Task: estimate the r²SCAN result for LiSc4Ru3 (P4/mmm).
Answer: ρ 5.60 g/cm^3, crystal binding energy relative to isolated atoms 5.06 eV/atom and total DOS at the Fermi energy 0.56 per eV per atom

Q: What does r²SCAN give for tetragonal KSrNbO₄ (P4/nmm, no. 129)?
A: The ρ is 4.50 g/cm^3 and the crystal binding energy relative to isolated atoms is 5.82 eV/atom.